DFT results

KFe$_2$S$_3$ in #63
functional: PBEsol
remark: doubtful
unit-cell volume: 463.6 Å³
number of formula units Z: 4
volume per atom: 19.32 Å³

Ca4Ag2ZnGa in R-3m
functional: MACE-MPA-0 (machine-learned potential)
cell volume (hexagonal axes): 611.6 Å³
number of formula units Z: 3